{"compound": "Sc3TlN", "space_group": "#221", "method": "r²SCAN", "cell volume V (5 atoms) [Å³]": 88.15}
{"compound": "W9C", "space_group": "#38", "method": "r²SCAN", "cell volume V [Å³]": 2376, "number of atoms in the cell": 160}
{"compound": "TaMo3", "space_group": "#129", "method": "r²SCAN", "cell volume V [Å³]": 129.3, "number of atoms in the cell": 8, "volume per atom [Å³]": 16.16}
{"compound": "chromium diboride", "space_group": "#166", "method": "r²SCAN", "cell volume V (hexagonal axes) [Å³]": 421.2, "number of atoms in the cell": 54}
{"compound": "Ti2NbRu3", "space_group": "#123", "method": "GGA-PBEsol", "cell volume V (6 atoms) [Å³]": 87.29}
{"compound": "BaSrTa2O7", "space_group": "#71", "method": "HSE", "cell volume V [Å³]": 634.0, "number of formula units Z": 4}
{"compound": "B2 potassium hydride", "method": "r2SCAN+rVV10", "cell volume V (Z = 1) [Å³]": 37.14}
{"compound": "beta-Fe2O(PO4)", "method": "GGA-PBE", "cell volume V (32 atoms) [Å³]": 367.0}
{"compound": "MnFe2Co", "space_group": "#166", "method": "MACE-MPA-0 (machine-learned potential)", "cell volume V (hexagonal axes, 12 atoms) [Å³]": 133.9}
{"compound": "Sc5Au3", "space_group": "#193", "method": "r²SCAN", "cell volume V (16 atoms) [Å³]": 330.9, "volume per atom [Å³]": 20.68}
{"compound": "Al6Si6B7N7Se6", "space_group": "#143", "method": "r2SCAN+rVV10", "cell volume V [Å³]": 558.7, "number of formula units Z": 1, "volume per atom [Å³]": 17.46}
{"compound": "HfTi3O8", "space_group": "#111", "method": "GGA-PBEsol", "cell volume V [Å³]": 119.1, "number of formula units Z": 1}
{"compound": "Sc2Ta3C4", "space_group": "#12", "method": "MACE-MPA-0 (machine-learned potential)", "cell volume V [Å³]": 229.6, "number of formula units Z": 2}
{"compound": "GeSi3C3Sn", "space_group": "#160", "method": "PET-OMAD-S (machine-learned potential)", "cell volume V (hexagonal axes, Z = 3) [Å³]": 334.5}
{"compound": "ullmannite-type IrSbSe", "method": "MACE-MPA-0 (machine-learned potential)", "cell volume V (12 atoms) [Å³]": 244.6, "volume per atom [Å³]": 20.39}
{"compound": "ZnGeO3", "space_group": "Amm2", "method": "DFT-LDA", "cell volume V [Å³]": 138.3, "number of formula units Z": 2}
{"compound": "Zr3C2P", "space_group": "#194", "method": "r²SCAN", "cell volume V (12 atoms) [Å³]": 178.6, "volume per atom [Å³]": 14.88}
{"compound": "Sn5Sb", "space_group": "#8", "method": "GGA-PBE", "cell volume V [Å³]": 344.5, "number of atoms in the cell": 12}
{"compound": "AlScInN3", "space_group": "#44", "method": "GGA-PBEsol", "cell volume V (Z = 2) [Å³]": 129.3}
{"compound": "FrCoPO4", "space_group": "#33", "method": "r2SCAN+U", "cell volume V (28 atoms) [Å³]": 490.8}
{"compound": "cubic sodium molybdate", "method": "r²SCAN", "cell volume V [Å³]": 745.4, "number of atoms in the cell": 56}
{"compound": "Y2AsSe", "space_group": "#123", "method": "r2SCAN+rVV10", "cell volume V [Å³]": 95.84, "number of atoms in the cell": 4}
{"compound": "barium hydride iodide", "space_group": "#129", "method": "r2SCAN+rVV10", "cell volume V [Å³]": 170.8, "number of formula units Z": 2}
{"compound": "Cd3S2Se", "space_group": "Immm", "method": "r2SCAN-L", "cell volume V [Å³]": 256.7, "number of formula units Z": 2}
{"compound": "ReOs9", "space_group": "R3m", "method": "r²SCAN", "cell volume V (hexagonal axes) [Å³]": 422.7, "number of formula units Z": 3}
{"compound": "vanadium sesquioxide", "space_group": "#62", "method": "GGA-PBE", "cell volume V (Z = 4) [Å³]": 188.7}
{"compound": "NaIn2PS2", "space_group": "I-4m2", "method": "r²SCAN", "cell volume V [Å³]": 318.6, "number of atoms in the cell": 12}
{"compound": "Sr2BiSbO6", "space_group": "#14", "method": "HSE", "cell volume V [Å³]": 292.6, "number of formula units Z": 2}
{"compound": "ZrMoWO8", "space_group": "#8", "method": "SevenNet-0 (machine-learned potential)", "cell volume V (22 atoms) [Å³]": 396.9, "volume per atom [Å³]": 18.04}
{"compound": "Rb2MgCdF6", "space_group": "#225", "method": "vdW-DF-C09", "cell volume V [Å³]": 607.8, "number of atoms in the cell": 40}
{"compound": "CaCuAsF", "space_group": "P4/nmm", "method": "GGA-PBEsol", "cell volume V (8 atoms) [Å³]": 127.7}
{"compound": "YTi2In4", "space_group": "#139", "method": "r²SCAN", "cell volume V (Z = 2) [Å³]": 307.4}